DFT results

According to DFT-HSE06, Cd2 Ge1 Sb4 Si1 (space group I4̄) (under 3 GPa pressure) has a calculated energy gap of 0.8 eV.
At the DFT-HSE06 level, F7 Hg1 Na4 (space group Cm) shows a calculated energy gap of 0.0 eV.